According to DFT (PBEsol), Y₄SiGeS₂ in I4̄m2 (remark: without LO-TO splitting) has a highest zone-center phonon of 300 cm-1. At the r²SCAN+rVV10 level, YAlTe₂ in Pm (remark: without LO-TO splitting) shows a highest zone-center phonon of 302 cm-1. At the r²SCAN+rVV10 level, SnGeBi2S5 in R3m (remark: without LO-TO splitting) shows a highest zone-center phonon of 279 cm-1. At the r2SCAN meta-GGA level, GaGeSb in P3̄m1 (remark: without LO-TO splitting) shows a highest zone-center phonon of 249 cm-1.